Simulation summary

Ca3Se2Te in P-3m1, at 1 GPa by PBEsol → lowest optical phonon frequency at Γ (imaginary shown as negative) 85.72 cm⁻¹, κl,avg (300 K) 7.260 W m⁻¹ K⁻¹, lattice thermal conductivity perpendicular to the c axis at 300 K 7.113 W m⁻¹ K⁻¹, lattice contribution to the c-axis thermal conductivity at 300 K 7.555 W m⁻¹ K⁻¹, directionally averaged lattice thermal conductivity at 300 K without isotope scattering 7.592 W m⁻¹ K⁻¹